DFT results

Task: estimate the r2SCAN+rVV10 result for recoil-free γ-ray resonance absorption by antimony-121 in AuCs3K2Sb2 (space group R-3m).
Answer: Sb Mössbauer isomer shift with respect to InSb 1.07 mm/s, Sb quadrupole coupling constant -5.94 mm/s, electric field gradient (EFG) V_zz at antimony nuclei 13.6 ×10²¹ V/m² and asymmetry parameter of the electric field gradient at Sb 0.00

Q: What does r2SCAN with HSE06 band edges give for an In-on-S antisite defect (InS) in spinel In2MgS4?
A: The trap level E_t − E_v (3+/1+) is 2.17 eV, the trap depth E_c − E_t (3+/1+) is 0.58 eV, the trap level E_t − E_v (1+/1−) is 2.34 eV, the trap depth E_c − E_t (1+/1−) is 0.41 eV, the trap level E_t − E_v (1−/2−) is 2.71 eV and the trap depth E_c − E_t (1−/2−) is 0.04 eV.

Task: estimate the r²SCAN result for IrMgRhTa (space group I-4m2).
Answer: asymmetry parameter of the electric field gradient at Rh 0.00

Q: What does r2SCAN with HSE06 band edges give for an interstitial H atom (H_i) in AgBiCa2S4 (space group Fmm2) (in the growth that favours it most)?
A: The ΔH_f (E_F = E_VBM + E_g/2) is 1.10 eV.